According to r2SCAN, CaBiSbO6 (P-31c) (at 300 K) has a median mean free path of heat-carrying phonons of 40 nm, a median phonon group velocity (heat-carrying modes) of 2.6 km/s and a κ-weighted median phonon relaxation time of 16 ps.
At the r2SCAN level, NaOsO3 (Pnma) (at 600 K) shows a median mean free path of heat-carrying phonons of 11 nm, a median phonon group velocity (heat-carrying modes) of 3.0 km/s and a κ-weighted median phonon relaxation time of 3.5 ps.
According to r2SCAN, zinc selenite (ZnSeO3) (P21/c) (at 600 K) has a median mean free path of heat-carrying phonons of 10 nm, a median phonon group velocity (heat-carrying modes) of 2.1 km/s and a κ-weighted median phonon relaxation time of 4.1 ps.
At the r2SCAN level, kesterite CZTSe (I-4) (at 300 K) shows a median mean free path of heat-carrying phonons of 220 nm, a median phonon group velocity (heat-carrying modes) of 2.3 km/s and a κ-weighted median phonon relaxation time of 110 ps.
At the r2SCAN level, KY3F10 (Fm-3m) (at 300 K) shows a median mean free path of heat-carrying phonons of 34 nm, a median phonon group velocity (heat-carrying modes) of 2.9 km/s and a κ-weighted median phonon relaxation time of 7.5 ps.
According to r2SCAN, VCr2Ga (Ama2) (at 600 K) has a median mean free path of heat-carrying phonons of 13 nm, a median phonon group velocity (heat-carrying modes) of 2.8 km/s and a κ-weighted median phonon relaxation time of 5.5 ps.
According to r2SCAN, Ba3MgPt2O9 (P63/mmc) (at 600 K) has a median mean free path of heat-carrying phonons of 12 nm, a median phonon group velocity (heat-carrying modes) of 2.4 km/s and a κ-weighted median phonon relaxation time of 5.2 ps.
According to r2SCAN, NiCr2Se4 (C2/m) (at 300 K) has a median mean free path of heat-carrying phonons of 19 nm, a median phonon group velocity (heat-carrying modes) of 2.4 km/s and a κ-weighted median phonon relaxation time of 7.9 ps.
At the r2SCAN level, Ni2In3 (P-3m1) (at 600 K) shows a median mean free path of heat-carrying phonons of 9.4 nm, a median phonon group velocity (heat-carrying modes) of 2.2 km/s and a κ-weighted median phonon relaxation time of 3.8 ps.
At the r2SCAN level, NiCrTiS4 (Imma) (at 600 K) shows a median mean free path of heat-carrying phonons of 32 nm, a median phonon group velocity (heat-carrying modes) of 3.1 km/s and a κ-weighted median phonon relaxation time of 9.4 ps.
At the r²SCAN+U level, ZnMnSnO4 (P4122) (at 600 K) shows a median mean free path of heat-carrying phonons of 44 nm, a median phonon group velocity (heat-carrying modes) of 3.1 km/s and a κ-weighted median phonon relaxation time of 11 ps.
According to r2SCAN, Y3O2F5 (Pnma) (at 600 K) has a median mean free path of heat-carrying phonons of 5.6 nm, a median phonon group velocity (heat-carrying modes) of 2.8 km/s and a κ-weighted median phonon relaxation time of 1.9 ps.
According to r²SCAN+rVV10, CuInGeSe4 (I-4) (at 600 K) has a median mean free path of heat-carrying phonons of 38 nm, a median phonon group velocity (heat-carrying modes) of 1.8 km/s and a κ-weighted median phonon relaxation time of 17 ps.
At the r2SCAN level, double perovskite Ca2ScNbO6 (at 300 K) shows a median mean free path of heat-carrying phonons of 26 nm, a median phonon group velocity (heat-carrying modes) of 3.8 km/s and a κ-weighted median phonon relaxation time of 5.8 ps.
According to r2SCAN, α-niobyl phosphate (at 600 K) has a median mean free path of heat-carrying phonons of 8.4 nm, a median phonon group velocity (heat-carrying modes) of 3.5 km/s and a κ-weighted median phonon relaxation time of 2.6 ps.
According to r²SCAN+U, Sr2MnSbO6 (I4/m) (at 600 K) has a median mean free path of heat-carrying phonons of 7.6 nm, a median phonon group velocity (heat-carrying modes) of 3.0 km/s and a κ-weighted median phonon relaxation time of 2.4 ps.
According to r2SCAN, 2H-SiC (P63mc) (at 300 K) has a median mean free path of heat-carrying phonons of 950 nm, a median phonon group velocity (heat-carrying modes) of 7.1 km/s and a κ-weighted median phonon relaxation time of 100 ps.
According to r²SCAN+U, Rb2Nb6VCl18 (R-3) (at 600 K) has a median mean free path of heat-carrying phonons of 17 nm, a median phonon group velocity (heat-carrying modes) of 2.0 km/s and a κ-weighted median phonon relaxation time of 7.5 ps.
According to r2SCAN, Ce3MgAlS7 (P63) (at 600 K) has a median mean free path of heat-carrying phonons of 20 nm, a median phonon group velocity (heat-carrying modes) of 2.4 km/s and a κ-weighted median phonon relaxation time of 6.6 ps.
At the r2SCAN level, Ag2AlBSe4 (I-4) (at 300 K) shows a median mean free path of heat-carrying phonons of 4.5 nm, a median phonon group velocity (heat-carrying modes) of 1.3 km/s and a κ-weighted median phonon relaxation time of 3.8 ps.
At the r2SCAN level, α-IrSn4 (at 600 K) shows a median mean free path of heat-carrying phonons of 36 nm, a median phonon group velocity (heat-carrying modes) of 2.1 km/s and a κ-weighted median phonon relaxation time of 13 ps.
At the r²SCAN+rVV10 level, La2Hf2O5Te2 (I4/mmm) (at 300 K) shows a median mean free path of heat-carrying phonons of 45 nm, a median phonon group velocity (heat-carrying modes) of 2.2 km/s and a κ-weighted median phonon relaxation time of 19 ps.
According to r²SCAN+rVV10, CdIn2GeAs4 (I-42m) (at 600 K) has a median mean free path of heat-carrying phonons of 120 nm, a median phonon group velocity (heat-carrying modes) of 2.1 km/s and a κ-weighted median phonon relaxation time of 55 ps.
According to r2SCAN, BaTm2ZnO5 (Pnma) (at 300 K) has a median mean free path of heat-carrying phonons of 48 nm, a median phonon group velocity (heat-carrying modes) of 2.8 km/s and a κ-weighted median phonon relaxation time of 16 ps.